Formula, Space group, Functional, Result
DyYGeCl2, P3m1, r2SCAN+rVV10, cell volume 130.3 Å³; number of atoms in the cell 5
zinc lead selenide (ZnPb3Se4), Pm-3m, r²SCAN, cell volume 217.6 Å³; number of atoms in the cell 8
Fe3RhPt6, P21/m, r²SCAN, cell volume 288.6 Å³; number of atoms in the cell 20
AgZn3 intermetallic, P-6m2, GGA-PBE, cell volume 62.72 Å³; number of atoms in the cell 4
titanium niobium germanide (TiNbGe4), F222, PET-MAD-S 1.6 (machine-learned potential), cell volume (24 atoms) 382.5 Å³
cesium zirconium telluride (Cs2ZrTe3), Cmcm, r2SCAN+rVV10, cell volume 1059 Å³; number of atoms in the cell 24
Y2Re4SiGeC2, Amm2, CHGNet 0.3.0 (machine-learned potential), cell volume 320.9 Å³; number of formula units Z 2
Cr2(SO4)3, R-3, r²SCAN, "cell volume (hexagonal axes, 102 atoms) 1265 Å³"
MgBiS2Br, C2/m, r2SCANh, cell volume (Z = 4) 479.9 Å³
tantalum vanadium nitride (TaV2N3), P-6m2, PET-OMat-S (machine-learned potential), cell volume (6 atoms) 56.70 Å³
Co3Pt2, P-3m1, EAM (force field), cell volume (10 atoms) 129.0 Å³
Tl3BS3, P21/m, GGA-PBE, cell volume 392.8 Å³; number of formula units Z 2
Sn3Si2C, I-4m2, SevenNet-l3i5 (machine-learned potential), cell volume (12 atoms) 280.3 Å³
Sr2PtIn3Ga4, P-4m2, optB88-vdW, cell volume (Z = 1) 243.9 Å³
sodium indium chloride (NaInCl4), R-3m, PET-MAD-S 1.6 (machine-learned potential), "cell volume (hexagonal axes, 18 atoms) 432.4 Å³"
GeTe2, I-42d, r2SCAN+rVV10, cell volume 406.1 Å³; number of atoms in the cell 12